First-principles data

CsTi2Cl7 (space group P21/m), at 300 K / r2SCAN+U+rVV10 / 50% thermal conductivity accumulation frequency 33 cm⁻¹ / 90% thermal conductivity accumulation frequency 289 cm⁻¹
Sr4GeN4 (space group P2_1/c), 600 K / r2SCAN / 50% thermal conductivity accumulation frequency 40 cm⁻¹ / 90% thermal conductivity accumulation frequency 148 cm⁻¹
Gd4Hf3O12 (space group P-1), at 600 K / r2SCAN / 50% thermal conductivity accumulation frequency 54 cm⁻¹ / 90% thermal conductivity accumulation frequency 146 cm⁻¹
InWO4 (space group Cmmm), 600 K / r2SCAN+U / 50% thermal conductivity accumulation frequency 91 cm⁻¹ / 90% thermal conductivity accumulation frequency 238 cm⁻¹
MgZnZrO4 (space group Imma), 600 K / r2SCAN / 50% thermal conductivity accumulation frequency 68 cm⁻¹ / 90% thermal conductivity accumulation frequency 220 cm⁻¹
α-Dy2S3, 600 K / r2SCAN / 50% thermal conductivity accumulation frequency 51 cm⁻¹ / 90% thermal conductivity accumulation frequency 120 cm⁻¹
MgHgSe2 (space group P-4m2), at 300 K / r2SCAN+rVV10 / 50% thermal conductivity accumulation frequency 47 cm⁻¹ / 90% thermal conductivity accumulation frequency 95 cm⁻¹
PdSiF6 (space group R-3), 600 K / r2SCAN / 50% thermal conductivity accumulation frequency 45 cm⁻¹ / 90% thermal conductivity accumulation frequency 137 cm⁻¹